Ni5Pt4 (100) surface (space group I4/mmm), slab thickness = 3.9 Å by PBEsol+DMFT => electronic heat capacity coefficient γ 135.36 mJ/(mol K²)
Co3FeSi2 (space group C2/m), C2/m site ordering, fraction of unlike pairs = 41% by PBEsol+DMFT => electronic heat capacity coefficient γ 34.926 mJ/(mol K²)
AuRu2Sc3 (space group P4/mmm) by PBEsol+DMFT (remark: doubtful: differences from other cells or methods may come from unequal k-meshes, smearings or other settings) => electronic heat capacity coefficient γ 7.866 mJ/(mol K²)
Ti2Se (space group P6_3/mmc) by PBEsol+DMFT => electronic heat capacity coefficient γ 5.217 mJ/(mol K²)
YTiGe (space group P4/nmm) by PBEsol+DMFT => electronic heat capacity coefficient γ 8.109 mJ/(mol K²)
TiCr2AlC2 (space group P63/mmc), +1.12% shear strain between [11-20] and [0001] by PBEsol+DMFT => electronic heat capacity coefficient γ 17.502 mJ/(mol K²)
Rh2ZnPdBi8 (space group I4/mmm) by PBEsol+DMFT => electronic heat capacity coefficient γ 12.31 mJ/(mol K²)
Ni2CoRu (space group P-6m2) by PBEsol+DMFT => electronic heat capacity coefficient γ 42.04 mJ/(mol K²)
Fe2YO (space group Imma) by PBEsol+DMFT (remark: doubtful: the result may have an error that comes from the set-up or the analysis) => electronic heat capacity coefficient γ 53.24 mJ/(mol K²)
Al2Ti (space group Cmcm) by PBEsol+DMFT => electronic heat capacity coefficient γ 6.432 mJ/(mol K²)
Ir4Fe (space group C2/m) by PBEsol+DMFT => electronic heat capacity coefficient γ 24.540 mJ/(mol K²)
Ni3GeSe4 (space group I-42m) by PBEsol+DMFT => electronic heat capacity coefficient γ 20.968 mJ/(mol K²)
Sn4Au2Ni (001) surface (space group C2/m), slab thickness = 5.8 Å by PBEsol+DMFT => electronic heat capacity coefficient γ 11.095 mJ/(mol K²)
ZrV2Te6 (space group C2/m), sheet, 2 layers by PBEsol+DMFT (remark: doubtful: the cells may differ in a second way, such as a distortion that only some of them made, so their differences needn't come from the stated change) => electronic heat capacity coefficient γ 65.241 mJ/(mol K²)
Co4Ni (space group I4/m) by PBEsol+DMFT => electronic heat capacity coefficient γ 77.85 mJ/(mol K²)
NiOsSc2 (space group P4/mmm) by PBEsol+DMFT => electronic heat capacity coefficient γ 3.620 mJ/(mol K²)